Computed values

At the r²SCAN+rVV10 level, C₁₆H₁₂MnN₂O₄ [P1̄, no. 2] shows an electron mass within layers of 1.9 m_e, an electron density of states mass of 2.1 m_e, an effective density of conduction states at 300 K of 7.4e+19 per cm³, a distance to the next conduction band of its spin of 0.27 eV, a hole density of states mass of 16 m_e and an effective density of valence states at 300 K of 1.7e+21 per cm³.

According to r²SCAN+rVV10, NaAlGeSe3 [P21/m] has an electron mass within layers of 0.31 m_e, an electron density of states mass of 0.90 m_e, an effective density of conduction states at 300 K of 2.1e+19 per cm³, a distance to the next conduction band of 0.77 eV, a hole mass of 0.86 m_e and a hole mass within layers of 0.61 m_e.

At the r²SCAN+rVV10 level, InRuI₆ [C2, no. 5] shows an electron mass within layers of 3.1 m_e, an electron density of states mass of 3.7 m_e, an effective density of conduction states at 300 K of 1.8e+20 per cm³, a distance to the next conduction band of its spin of 1.22 eV, a distance to the conduction bottom of the other spin of 1.16 eV and a hole mass of 2.4 m_e.

At the r²SCAN+U+rVV10 level, NiBrCl [Pmn2₁, no. 31] shows an electron mass within layers of 3.0 m_e, an electron density of states mass of 16 m_e, an effective density of conduction states at 300 K of 1.5e+21 per cm³, a distance to the next conduction band of its spin of 0.01 eV, a hole mass of 1.3 m_e and a hole mass within layers of 0.85 m_e.

According to r²SCAN+rVV10, HgBr₂ [P3̄m1, no. 164] has an electron mass within layers of 0.27 m_e, an electron density of states mass of 0.26 m_e, an effective density of conduction states at 300 K of 3.4e+18 per cm³, a distance to the next conduction band of 3.53 eV, a hole mass of 1.1 m_e and a hole density of states mass of 4.4 m_e.

According to r2SCAN meta-GGA, ScB₁₂H₁₂ [C2/c, no. 15] has an electron mass within layers of 2.0 m_e, an electron density of states mass of 7.6 m_e, an effective density of conduction states at 300 K of 5.2e+20 per cm³, a distance to the next conduction band of its spin of 0.12 eV, a hole mass of 13 m_e and a hole mass within layers of 9.6 m_e.

According to r²SCAN+rVV10, Y₂BiGaS₆ [P2₁/m, no. 11] has an electron mass within layers of 0.50 m_e, an electron density of states mass of 1.3 m_e, an effective density of conduction states at 300 K of 3.6e+19 per cm³, a distance to the next conduction band of 0.09 eV, a hole mass of 1.9 m_e and a hole mass within layers of 1.6 m_e.

At the r²SCAN+rVV10 level, NaBC₆H₃F₅ [P2₁, no. 4] shows an electron mass within layers of 0.68 m_e, an electron density of states mass of 0.71 m_e, an effective density of conduction states at 300 K of 1.5e+19 per cm³, a distance to the next conduction band of 0.49 eV, a hole mass of 4.5 m_e and a hole mass within layers of 3.3 m_e.

At the r²SCAN+rVV10 level, CrPSe₂S₂ [C2/m, no. 12] shows an electron mass within layers of 0.58 m_e, an electron density of states mass of 1.2 m_e, an effective density of conduction states at 300 K of 3.2e+19 per cm³, a distance to the next conduction band of its spin of 0.01 eV, a hole mass of 1.0 m_e and a hole mass within layers of 0.67 m_e.

At the r²SCAN+rVV10 level, InAlSnF₆ [Cm, no. 8] shows an electron mass within layers of 1.6 m_e, an electron density of states mass of 1.3 m_e, an effective density of conduction states at 300 K of 3.6e+19 per cm³, a distance to the next conduction band of 0.43 eV, a hole mass of 4.5 m_e and a hole mass within layers of 3.4 m_e.

According to r²SCAN+rVV10, LiCSO₃F₃ [P2₁/c, no. 14] has an electron mass within layers of 0.94 m_e, an electron density of states mass of 1.4 m_e, an effective density of conduction states at 300 K of 4.1e+19 per cm³, a distance to the next conduction band of 0.46 eV, a hole mass of 18 m_e and a hole mass within layers of 12 m_e.

According to r²SCAN+rVV10, C₂₄H₁₆Cu₄N₃₀ [P1̄, no. 2] has an electron mass within layers of 25 m_e, an electron density of states mass of 9.7 m_e, an effective density of conduction states at 300 K of 7.5e+20 per cm³, a distance to the next conduction band of its spin of 0.00 eV, a distance to the conduction bottom of the other spin of 0.26 eV and a hole mass of 32 m_e.

At the r²SCAN+rVV10 level, NaAg₅Cl₁₂ [P1̄, no. 2] shows an electron mass within layers of 26 m_e, an electron density of states mass of 11 m_e, an effective density of conduction states at 300 K of 9.5e+20 per cm³, a distance to the next conduction band of its spin of 0.08 eV, a hole mass of 18 m_e and a hole mass within layers of 18 m_e.

At the r²SCAN+rVV10 level, IrICl₂ [P1̄, no. 2] shows an electron mass within layers of 2.4 m_e, an electron density of states mass of 5.7 m_e, an effective density of conduction states at 300 K of 3.4e+20 per cm³, a distance to the next conduction band of 0.12 eV, a hole mass of 1.8 m_e and a hole mass within layers of 1.4 m_e.

At the r²SCAN+rVV10 level, InNpI₆ [C2, no. 5] shows an electron mass within layers of 1.6 m_e, an electron density of states mass of 2.5 m_e, an effective density of conduction states at 300 K of 1e+20 per cm³, a distance to the next conduction band of its spin of 0.02 eV, a hole mass of 17 m_e and a hole mass within layers of 21 m_e.

At the r²SCAN+rVV10 level, KYI4 [C2/m] shows an electron mass within layers of 0.68 m_e, an electron density of states mass of 1.7 m_e, an effective density of conduction states at 300 K of 5.5e+19 per cm³, a distance to the next conduction band of 1.09 eV, a hole mass of 1.3 m_e and a hole mass within layers of 1.0 m_e.

According to r²SCAN+rVV10, HfGeBr₆ [C2/m, no. 12] has an electron mass within layers of 0.54 m_e, an electron density of states mass of 3.3 m_e, an effective density of conduction states at 300 K of 1.5e+20 per cm³, a distance to the next conduction band of 0.05 eV, a hole mass of 0.53 m_e and a hole mass within layers of 0.37 m_e.

At the r²SCAN+rVV10 level, C34H28CaN2O8P2 [C2] shows an electron mass within layers of 3.7 m_e, an electron density of states mass of 5.6 m_e, an effective density of conduction states at 300 K of 3.3e+20 per cm³, a distance to the next conduction band of 1.02 eV, a hole mass of 18 m_e and a hole mass within layers of 12 m_e.